{"formula": "NaNb2Se4 (sodium niobium selenide)", "sg": "P3m1", "xc": "r²SCAN+rVV10", "theoretical band gap E_g [eV]": 0.00}
{"formula": "La2MnTiO6", "sg": "Fm-3m", "xc": "r²SCAN+U", "maximum on-site magnetic moment [Bohr magnetons]": 4.03, "volume magnetization μ_0M [T]": 0.00, "energy advantage of parallel spin alignment over the best alternative arrangement [meV per magnetic atom]": -13}